First-principles data

## MgPtZn4 (F-43m)
r2SCAN results
partial DOS of Pt 5d states at EF per eV and Pt atom: 0.11
partial DOS of Zn 3d states at EF per eV and Zn atom: 0.002

## Ca4Pd4Ge3 (C2/c)
r2SCAN results
partial DOS of Ca 3d states at EF per eV and Ca atom: 0.25
partial DOS of Pd 4d states at EF per eV and Pd atom: 0.21
partial DOS of Ge 4s states at EF per eV and Ge atom: 0.029
partial DOS of Ge 4p states at EF per eV and Ge atom: 0.54

## Tl8HgO4 (C2/m)
r²SCAN+rVV10 results
partial DOS of Tl 6s states at EF per eV and Tl atom: 0.003
partial DOS of Tl 6p states at EF per eV and Tl atom: 0.003
partial DOS of Hg 5d states at EF per eV and Hg atom: 0.00
partial DOS of O 2p states at EF per eV and O atom: 0.007

## Cs3RbCd2F9 (P-3m1)
r2SCAN results
partial DOS of Cd 4d states at EF per eV and Cd atom: 0.40
partial DOS of F 2p states at EF per eV and F atom: 0.36

## Au4AlP10 (R3m)
r2SCAN results
partial DOS of Au 5d states at EF per eV and Au atom: 0.29
partial DOS of Al 3p states at EF per eV and Al atom: 0.082
partial DOS of P 3p states at EF per eV and P atom: 0.22

## Ca2Ni3Cu (R-3m)
r2SCAN results
partial DOS of Ca 3d states at EF per eV and Ca atom: 0.31
partial DOS of Ni 3d states at EF per eV and Ni atom: 0.83
partial DOS of Cu 3d states at EF per eV and Cu atom: 0.11

## LaIr5Si2 (Immm)
r2SCAN results
partial DOS of La 5d states at EF per eV and La atom: 0.37
partial DOS of La 4f states at EF per eV and La atom: 0.094
partial DOS of Ir 5d states at EF per eV and Ir atom: 0.76
partial DOS of Si 3p states at EF per eV and Si atom: 0.21

## MgBi2 (Cmcm)
r²SCAN+rVV10 results
partial DOS of Bi 6s states at EF per eV and Bi atom: 0.020
partial DOS of Bi 6p states at EF per eV and Bi atom: 0.56

## La3PdZn2 (P4/mmm)
r2SCAN results
partial DOS of La 5d states at EF per eV and La atom: 1.07
partial DOS of La 4f states at EF per eV and La atom: 0.11
partial DOS of Pd 4d states at EF per eV and Pd atom: 0.13
partial DOS of Zn 3d states at EF per eV and Zn atom: 0.019

## Mg2Pd5Au (Pbam)
r2SCAN results
partial DOS of Pd 4d states at EF per eV and Pd atom: 0.80
partial DOS of Au 5d states at EF per eV and Au atom: 0.22

## Y4In2O (I4/mmm)
r2SCAN results
partial DOS of Y 4d states at EF per eV and Y atom: 0.21
partial DOS of In 5s states at EF per eV and In atom: 0.008
partial DOS of In 5p states at EF per eV and In atom: 0.12
partial DOS of O 2p states at EF per eV and O atom: 0.011

## ZrNb3Sn2C2 (P3m1)
r2SCAN results
partial DOS of Zr 4d states at EF per eV and Zr atom: 0.62
partial DOS of Nb 4d states at EF per eV and Nb atom: 0.87
partial DOS of Sn 5s states at EF per eV and Sn atom: 0.043
partial DOS of Sn 5p states at EF per eV and Sn atom: 0.22
partial DOS of C 2p states at EF per eV and C atom: 0.095

## eta-carbide W6Ni6C
r2SCAN results
partial DOS of W 5d states at EF per eV and W atom: 0.73
partial DOS of Ni 3d states at EF per eV and Ni atom: 0.91
partial DOS of C 2p states at EF per eV and C atom: 0.082

## Mg8InBi6 (R-3)
r²SCAN+rVV10 results
partial DOS of In 5s states at EF per eV and In atom: 0.93
partial DOS of In 5p states at EF per eV and In atom: 0.028
partial DOS of Bi 6s states at EF per eV and Bi atom: 0.007
partial DOS of Bi 6p states at EF per eV and Bi atom: 0.40

## TiNi6Ge (P4/mmm)
r2SCAN results
partial DOS of Ti 3d states at EF per eV and Ti atom: 0.17
partial DOS of Ni 3d states at EF per eV and Ni atom: 0.34
partial DOS of Ge 4s states at EF per eV and Ge atom: 0.011
partial DOS of Ge 4p states at EF per eV and Ge atom: 0.18

## Nb12PtIn3 (Pmmm)
r2SCAN results
partial DOS of Nb 4d states at EF per eV and Nb atom: 1.28
partial DOS of Pt 5d states at EF per eV and Pt atom: 0.46
partial DOS of In 5s states at EF per eV and In atom: 0.032
partial DOS of In 5p states at EF per eV and In atom: 0.30

## V5Mo5Si6 (Amm2)
r2SCAN results
partial DOS of V 3d states at EF per eV and V atom: 1.07
partial DOS of Mo 4d states at EF per eV and Mo atom: 0.98
partial DOS of Si 3p states at EF per eV and Si atom: 0.084

## HfZrBiAs (P6_3mc)
r2SCAN results
partial DOS of Hf 5d states at EF per eV and Hf atom: 0.41
partial DOS of Zr 4d states at EF per eV and Zr atom: 0.51
partial DOS of Bi 6s states at EF per eV and Bi atom: 0.005
partial DOS of Bi 6p states at EF per eV and Bi atom: 0.037
partial DOS of As 4s states at EF per eV and As atom: 0.001
partial DOS of As 4p states at EF per eV and As atom: 0.020

## Ti3Nb3Si4 (Amm2)
r2SCAN results
partial DOS of Ti 3d states at EF per eV and Ti atom: 0.50
partial DOS of Nb 4d states at EF per eV and Nb atom: 0.39
partial DOS of Si 3p states at EF per eV and Si atom: 0.076

## FeNiPt4 (Cmmm)
r2SCAN results
partial DOS of Fe 3d states at EF per eV and Fe atom: 0.39
partial DOS of Ni 3d states at EF per eV and Ni atom: 0.69
partial DOS of Pt 5d states at EF per eV and Pt atom: 0.40

## Ti2VPd8 (C2/m)
r2SCAN results
partial DOS of Ti 3d states at EF per eV and Ti atom: 0.82
partial DOS of V 3d states at EF per eV and V atom: 1.55
partial DOS of Pd 4d states at EF per eV and Pd atom: 0.22

## HoPd2Sn (Fm-3m)
r2SCAN results
partial DOS of Ho 5d states at EF per eV and Ho atom: 0.52
partial DOS of Pd 4d states at EF per eV and Pd atom: 0.28
partial DOS of Sn 5s states at EF per eV and Sn atom: 0.031
partial DOS of Sn 5p states at EF per eV and Sn atom: 0.55

## BaPd5Bi2 (Immm)
r2SCAN results
partial DOS of Ba 5d states at EF per eV and Ba atom: 0.44
partial DOS of Pd 4d states at EF per eV and Pd atom: 0.32
partial DOS of Bi 6s states at EF per eV and Bi atom: 0.055
partial DOS of Bi 6p states at EF per eV and Bi atom: 0.60

## ZnSc6Se5 (C2/m)
r2SCAN results
partial DOS of Zn 3d states at EF per eV and Zn atom: 0.024
partial DOS of Sc 3d states at EF per eV and Sc atom: 0.61
partial DOS of Se 4p states at EF per eV and Se atom: 0.052

## Hf4CoCu (P4/mmm)
r2SCAN results
partial DOS of Hf 5d states at EF per eV and Hf atom: 0.62
partial DOS of Co 3d states at EF per eV and Co atom: 0.43
partial DOS of Cu 3d states at EF per eV and Cu atom: 0.072

## HfPdAg (Cmcm)
r2SCAN results
partial DOS of Hf 5d states at EF per eV and Hf atom: 0.51
partial DOS of Pd 4d states at EF per eV and Pd atom: 0.085
partial DOS of Ag 4d states at EF per eV and Ag atom: 0.027

## Zn2Sn (Cmcm)
r2SCAN results
partial DOS of Zn 3d states at EF per eV and Zn atom: 0.009
partial DOS of Sn 5s states at EF per eV and Sn atom: 0.064
partial DOS of Sn 5p states at EF per eV and Sn atom: 0.44

## Ca2Pt7AlSi3 (I-4m2)
r2SCAN results
partial DOS of Ca 3d states at EF per eV and Ca atom: 0.15
partial DOS of Pt 5d states at EF per eV and Pt atom: 0.14
partial DOS of Al 3p states at EF per eV and Al atom: 0.14
partial DOS of Si 3p states at EF per eV and Si atom: 0.33

## Ag5Ga (C2/m)
r2SCAN results
partial DOS of Ag 4d states at EF per eV and Ag atom: 0.047
partial DOS of Ga 4s states at EF per eV and Ga atom: 0.11
partial DOS of Ga 4p states at EF per eV and Ga atom: 0.56

## Ti2Pd8P (Immm)
r2SCAN results
partial DOS of Ti 3d states at EF per eV and Ti atom: 0.59
partial DOS of Pd 4d states at EF per eV and Pd atom: 0.13
partial DOS of P 3p states at EF per eV and P atom: 0.15

## IrCuIn2 (Amm2)
r2SCAN results
partial DOS of Ir 5d states at EF per eV and Ir atom: 0.71
partial DOS of Cu 3d states at EF per eV and Cu atom: 0.096
partial DOS of In 5s states at EF per eV and In atom: 0.097
partial DOS of In 5p states at EF per eV and In atom: 0.28

## HfNb15 (Pm-3m)
r2SCAN results
partial DOS of Hf 5d states at EF per eV and Hf atom: 1.41
partial DOS of Nb 4d states at EF per eV and Nb atom: 1.24